First-principles data

| Crystal | Space group | Functional | Remark | Result |
|---|---|---|---|---|
| RaBaFe2O5 | Immm | r²SCAN | - | volume of the unit cell (Z = 2) 266.8 Å³ |
| α-ScO(OH) | Pnma | r2SCAN+rVV10 | - | volume of the unit cell (Z = 4) 156.5 Å³; volume per atom 9.780 Å³ |
| alpha-CF4 | C2/c | HSE06+D3 | doubtful: two programs disagree under rev-vdW-DF2 | unit-cell volume (20 atoms) 268.3 Å³ |
| NaNbS₂ (sodium niobium sulfide) | P6₃/mmc | PBEsol | - | volume of the conventional unit cell (Z = 2) 139.7 Å³ |
| Li₃MoBr₆ (lithium molybdenum bromide) | P6̄2m | r2SCAN+D4 | - | volume of the unit cell 475.0 Å³; number of formula units Z 2 |
| CsLuS₂ (cesium lutetium sulfide) | P6₃/mmc | PBEsol | - | unit cell volume (Z = 2) 213.2 Å³; volume per atom 26.65 Å³ |
| Ca₃GaAs₃ (calcium gallium arsenide) | Pnma | HSE06 | - | unit cell volume 691.9 Å³; number of formula units Z 4 |
| rhombohedral AlBiO₃ | - | PBE | - | cell volume V (hexagonal axes) 345.9 Å³; number of atoms in the cell 30 |
| Ti₃PdPt₂In₃ intermetallic | P6̄ | r²SCAN | - | unit-cell volume 158.4 Å³; number of formula units Z 1 |
| lanthanum scandate | P3m1 | PBE | - | unit cell volume 70.95 Å³; number of atoms in the cell 5; volume per atom 14.19 Å³ |
| Ag₃Cu₂ intermetallic | R3̄m | EAM (force field) | - | unit-cell volume (hexagonal axes) 230.2 Å³; number of atoms in the cell 15 |
| Fe₂NiPb intermetallic | P4/mmm | PET-OMat-S (machine-learned potential) | - | volume of the conventional unit cell 57.97 Å³; number of formula units Z 1 |
| potassium dihydrogen vanadate | Fdd2 | r²SCAN | - | conventional cell volume (64 atoms) 858.9 Å³ |
| Na₂LiBiO₄ (sodium lithium bismuth oxide) | P2/c | r2SCAN+rVV10 | - | unit cell volume (Z = 2) 192.2 Å³ |
| Rb₂Cd₂O₃ (rubidium cadmium oxide) | P2₁/c | r²SCAN | - | unit-cell volume 271.9 Å³; number of atoms in the cell 14 |
| Ga₂BiSb₂ (gallium bismuth antimonide) | P3m1 | r²SCAN | - | unit cell volume 1832 Å³; number of atoms in the cell 60 |